{"compound": "AgCo2Sc", "space_group": "P4/mmm", "method": "r2SCAN+rVV10", "volume per atom [A^3/atom]": 14}
{"compound": "Al2IrPt", "space_group": "P4/mmm", "method": "optPBE-vdW", "Debye temperature derived from elastic moduli [K]": 359.2}
{"compound": "Au2HoZn9(210) surface", "space_group": "I4_1/amd", "method": "BEEF-vdW, on RPBE's structures", "E_ads of OH (BEEF-vdW) [eV]": -1.35, "BEEF-vdW chlorine adsorption energy E_ads [eV]": -1.89, "ΔE_Cl* − ΔE_OH* (BEEF-vdW) [eV]": -0.55}
{"compound": "Cd5S3SeTe", "space_group": "Imm2", "method": "HSE06", "remark": "without LO-TO splitting", "maximum zone-center phonon frequency (no LO-TO splitting) [cm^-1]": 275}
{"compound": "vertical MoS2/PtSe2 heterostructure of monolayers", "method": "r2SCAN+rVV10", "binding energy E_b [meV Å⁻²]": 16.0, "interlayer spacing [Å]": 3.40, "interfacial dipole step ΔV [eV]": 0.0261}
{"compound": "K2RhCl2F4", "space_group": "I4/mmm", "method": "r2SCAN", "mean Bader effective charge Q_B of K [e]": 0.90, "mean Bader effective charge Q_B of Rh [e]": 1.74, "mean Bader effective charge Q_B of Cl [e]": -0.51, "mean Bader effective charge Q_B of F [e]": -0.63}
{"compound": "Ba2WPN5", "space_group": "Pm", "method": "r2SCAN", "D_calc [g cm⁻³]": 5.44, "E_compound − E_competing phases [meV/atom]": 30, "cohesive energy [eV per atom]": 5.36}
{"compound": "sinoite (disilicon dinitride oxide)", "method": "AFQMC on cohesion (with the RPA's size correction)", "E_coh (AFQMC) [eV per atom]": 6.23, "correlation share of E_coh [%]": 34}
{"compound": "MgZrIn", "space_group": "P4/nmm", "method": "PBEsol", "formation energy from the elements [eV per atom]": -0.2}
{"compound": "CdHgZn2Se4", "space_group": "P3m1", "system": "on the lattice of CdHgZn2S4", "method": "LDA", "calculated lowest direct band-gap energy E_dir [eV]": 0.185}
{"compound": "KMo3S3", "space_group": "P6_3/m", "method": "HSE06 with spin–orbit coupling", "intrinsic Seebeck coefficient at 600 K with DOS scattering [μV/K]": -7, "intrinsic Seebeck coefficient at 900 K with DOS scattering [μV/K]": -4}
{"compound": "orthorhombic MgSiN2", "space_group": "Pna21", "method": "r2SCAN", "root-mean-square displacement of Mg along one axis at 0 K [Å]": 0.049, "root-mean-square displacement of Si along one axis at 0 K [Å]": 0.038, "root-mean-square displacement of N along one axis at 0 K [Å]": 0.049}
{"compound": "Y3AuZn2", "space_group": "P-3m1", "method": "HSE12s", "volume per atom [A^3/atom]": 23}
{"compound": "Ta2NbRu", "space_group": "P4/mmm", "method": "rev-vdW-DF2", "softest optical mode frequency at q = 0 (negative if unstable) [cm^-1]": 117.5}
{"compound": "Hg2SnI2", "space_group": "Cmmm", "method": "HSE06", "calculated E_g [eV]": 0.0}
{"compound": "GaIn3N5Sc", "space_group": "R3m", "system": "-0.75% isotropic strain within the (0001) plane", "method": "HSE06", "ε_zz (z normal to the (0001) plane) [%]": 0.468}
{"compound": "amorphous InGaZnO4", "system": "Mn on Ga's site, mean over sites, Fermi level at the valence band's top, against δ-Mn and α-Ga", "method": "r2SCAN", "remark": "the same calculation in HSE06 failed its lab check; a learned potential made the glass", "ΔE_f (charge state +2) [eV]": -0.68, "ΔE_f (charge state +1) [eV]": -0.83, "ΔE_f (charge state 0) [eV]": 0.20, "ΔE_f (charge state -1) [eV]": 2.45}
{"compound": "BeCu2SnTe4", "space_group": "I-4", "method": "r2SCAN with spin–orbit coupling", "remark": "The undoped crystal's own electrons and holes change the coefficient by 10 μV/K or more up to 10¹⁸ per cm³ at 300 K, up to 10¹⁹ at 600 K and up to 10²⁰ at 900 K, and the second set's often at heavier doping and lower temperature too. Those values, of which some even have their sign reversed, hang on the gap, and on giving electrons and holes the same relaxation time. r2SCAN usually makes a gap too narrow. HSE06 gives these bands a gap of 0.57 eV", "σ_aa/τ at zero doping and T = 300 K [×10¹⁸ per Ω m s]": 0.15, "σ_aa/τ at zero doping and T = 600 K [×10¹⁸ per Ω m s]": 1.3, "σ_aa/τ at zero doping and T = 900 K [×10¹⁸ per Ω m s]": 3.6, "intrinsic σ/τ along c at room temperature [×10¹⁸ per Ω m s]": 0.13, "intrinsic σ/τ along c at 600 K [×10¹⁸ per Ω m s]": 1.2, "intrinsic σ/τ along c at 900 K [×10¹⁸ per Ω m s]": 3.2}
{"compound": "AlFeRu2", "space_group": "P4/mmm", "method": "r2SCAN", "compression modulus [GPa]": 230}
{"compound": "InK3O9Pu2", "space_group": "P-3m1", "method": "r2SCAN", "minimum plutonium–oxygen bond distance d_min [Å]": 2.01, "minimum indium–oxygen bond distance d_min [Å]": 2.17, "minimum potassium–oxygen bond distance d_min [Å]": 2.94}
{"compound": "O12Pt3Sb2Tl2(001) surface", "space_group": "C2/m", "method": "r2SCAN+rVV10", "surface energy γ [J/m^2]": 0.1}
{"compound": "Ni3PSi5", "space_group": "Imm2", "method": "r2SCAN", "formation energy from the elements [eV per atom]": -0.3}
{"compound": "BiInLa2", "space_group": "Cmcm", "method": "r2SCAN+rVV10", "In–In nearest-neighbor distance [Å]": 3.01, "minimum lanthanum–bismuth bond distance d_min [Å]": 3.23}
{"compound": "As2AuK5", "space_group": "P6_3/mmc", "method": "r2SCAN with spin–orbit coupling", "remark": "The undoped crystal's own electrons and holes change the coefficient by 10 μV/K or more up to 10¹⁸ per cm³ at 600 K and up to 10¹⁹ at 900 K, and the second set's often at heavier doping and lower temperature too. Those values, of which some even have their sign reversed, hang on the gap, and on giving electrons and holes the same relaxation time. r2SCAN usually makes a gap too narrow. HSE06 gives these bands a gap of 1.00 eV", "intrinsic carrier concentration at 600 K [cm⁻³]": 9.8e+16, "intrinsic carrier concentration at 900 K [cm⁻³]": 1.9e+18}